Computed values

* TiS$_{2}$–single-layer WS$_{2}$ interface: r²SCAN+rVV10 unrelaxed work of adhesion 0.281 J/m2, vertical separation d$_{z}$ at the interface 3.322 Å, contact work function 5.951 eV, VL shift on addition of the two-dimensional layer -0.219 eV
* monolayer HfS2 on NiTe2: r²SCAN+rVV10 unrelaxed work of adhesion 0.277 J/m2, vertical separation d$_{z}$ at the interface 3.38 Å, contact work function 4.65 eV, VL shift on addition of the two-dimensional layer 0.515 eV
* Ti(0001)–single-layer MoS$_{2}$ interface: r²SCAN+rVV10 (remark: the sheet didn't stay whole) unrelaxed work of adhesion 2.45 J/m2, vertical separation d$_{z}$ at the interface 2.09 Å, contact work function 4.66 eV, VL shift on addition of the two-dimensional layer 0.290 eV
* Pt(111)–single-layer HfSe$_{2}$ interface: r²SCAN+rVV10 unrelaxed work of adhesion 0.938 J/m2, vertical separation d$_{z}$ at the interface 2.50 Å, contact work function 5.85 eV, VL shift on addition of the two-dimensional layer -0.826 eV
* Al(110)–single-layer PtTe$_{2}$ interface: r²SCAN+rVV10 unrelaxed work of adhesion 0.842 J/m2, vertical separation d$_{z}$ at the interface 2.52 Å, contact work function 4.18 eV
* Ir(100)–single-layer GaS interface: r²SCAN+rVV10 (remark: the sheet didn't stay whole) unrelaxed work of adhesion 1.97 J/m2, vertical separation d$_{z}$ at the interface 2.17 Å, contact work function 5.75 eV, VL shift on addition of the two-dimensional layer -1.14 eV
* monolayer BiOI on NbS2: r²SCAN+rVV10 unrelaxed work of adhesion 0.241 J/m2, vertical separation d$_{z}$ at the interface 3.47 Å, contact work function 6.30 eV, VL shift on addition of the two-dimensional layer -0.210 eV
* Hf(0001)–single-layer WSi$_{2}$N$_{4}$ interface: r²SCAN+rVV10 unrelaxed work of adhesion 0.312 J/m2, vertical separation d$_{z}$ at the interface 3.72 Å, contact work function 4.46 eV, VL shift on addition of the two-dimensional layer -0.822 eV
* Fe(100)–single-layer MoSSe (Se side down) interface: r²SCAN+rVV10 unrelaxed work of adhesion 1.11 J/m2, vertical separation d$_{z}$ at the interface 2.44 Å, contact work function 3.84 eV, VL shift on addition of the two-dimensional layer 1.14 eV
* Mo(111)–single-layer WS$_{2}$ interface: r²SCAN+rVV10 unrelaxed work of adhesion 1.545 J/m2, vertical separation d$_{z}$ at the interface 1.998 Å, contact work function 3.998 eV, VL shift on addition of the two-dimensional layer 0.478 eV
* IrO$_{2}$(110)–single-layer PdS$_{2}$ interface: r²SCAN+rVV10 (remark: the sheet didn't stay whole) unrelaxed work of adhesion 0.884 J/m2, vertical separation d$_{z}$ at the interface 1.815 Å, contact work function 5.977 eV, VL shift on addition of the two-dimensional layer -0.822 eV
* TiSe$_{2}$–single-layer ZrSe$_{3}$ interface: r²SCAN+rVV10 unrelaxed work of adhesion 0.276 J/m2, vertical separation d$_{z}$ at the interface 3.43 Å, contact work function 5.53 eV, VL shift on addition of the two-dimensional layer -0.174 eV